Simulation summary

| Crystal | Space group | Method | Unit-cell volume [Å³] | Number of formula units Z |
|---|---|---|---|---|
| TaWGe2Si2 | C2/m | LDA | 173.2 | 2 |